{"formula": "AlBaLiSb2", "sg": "P2/m, #10", "xc": "GGA-PBE", "volume [Å³/atom]": 30.4}
{"formula": "H2Rh3Sc", "sg": "R3m, #160", "xc": "r²SCAN", "calculated band gap [eV]": 0.00}